Crystal & Symmetry & Theory & Remark & ΔEf [eV atom⁻¹] \\
\hline
Sc8In & I4/mmm & DFT (PBEsol) & - & -0.10 \\
Sn5Ge4Si3 & P3m1 & WC & doubtful: it includes the strain energy of another functional's geometry & 0.13 \\